Q: What does DFT-PBE give for La3Sn2I (space group C2/m)?
A: The unit-cell volume is 862.1 Å³ and the number of atoms in the cell is 24.